{"formula": "RhPdIn2", "sg": "Fm-3m", "xc": "r2SCAN+rVV10", "net moment [μB/formula unit]": 0.00}
{"formula": "Rb2HfBr6", "sg": "P63mc", "xc": "r2SCAN+rVV10", "net moment [μB/formula unit]": 0.00}
{"formula": "NiTi(OH)6", "sg": "R3", "xc": "r2SCAN+U+rVV10", "net moment [μB/formula unit]": 0.00}
{"formula": "CoNiIr2", "sg": "C2/m", "xc": "r2SCAN meta-GGA", "net moment [μB/formula unit]": 3.73}
{"formula": "GdCrIr4", "sg": "Cmmm", "xc": "r2SCAN meta-GGA", "net moment [μB/formula unit]": 3.49}
{"formula": "Zr6Cr3Ir2Pd", "sg": "Cmmm", "xc": "r2SCAN+rVV10", "remark": "another spin order may be lower", "net moment [μB/formula unit]": 3.19}
{"formula": "Mn3B", "sg": "I-4", "xc": "r2SCAN meta-GGA", "remark": "the magnetic order is undecided", "net moment [μB/formula unit]": 0.00}
{"formula": "Rb2GdAgCl6", "sg": "Fm-3m", "xc": "PBE+U", "net moment [μB/formula unit]": 7.0}